[r²SCAN] MoPd6Ga in P4/mmm: convex hull distance ΔE_hull = 45 meV per atom, energy of cohesion = 4.39 eV atom⁻¹, density of states at the Fermi energy = 0.42 per eV per atom, γ_bare = 8.00 mJ/(mol K²), ρ_calc = 11.28 g/cm³
[PBEsol+DMFT] Zn3Pt6CoNi2 in C2/m: electronic specific-heat coefficient γ = 118.09 mJ/(mol K²)
[PBEsol+DMFT] YNiGa2 in Cmcm: electronic specific-heat coefficient γ = 3.620 mJ/(mol K²)
[r²SCAN] LiAg3Ir2O6 in C2/m: convex hull distance ΔE_hull = 24 meV per atom, energy of cohesion = 4.25 eV atom⁻¹, density of states at the Fermi energy = 0.24 per eV per atom, γ_bare = 6.7 mJ/(mol K²), ρ_calc = 8.87 g/cm³, heat of formation with spin-orbit effects included = -0.815 eV atom⁻¹
[PBEsol+DMFT] orthorhombic Al3CuCo2 in Cmmm: electronic specific-heat coefficient γ = 12.606 mJ/(mol K²)
[r²SCAN] tetragonal Al2PdHf in P4/mmm: convex hull distance ΔE_hull = 53 meV per atom, energy of cohesion = 5.10 eV atom⁻¹, density of states at the Fermi energy = 0.27 per eV per atom, γ_bare = 2.60 mJ/(mol K²), ρ_calc = 8.63 g/cm³, heat of formation with spin-orbit effects included = -0.689 eV atom⁻¹
[r²SCAN] monoclinic Y4PSe2S in P2/m: convex hull distance ΔE_hull = 0.0 meV per atom, energy of cohesion = 5.59 eV atom⁻¹, density of states at the Fermi energy = 0.36 per eV per atom, γ_bare = 6.80 mJ/(mol K²), ρ_calc = 5.20 g/cm³
[PBEsol+DMFT] Cu3InS6 in Cmmm: electronic specific-heat coefficient γ = 12.88 mJ/(mol K²)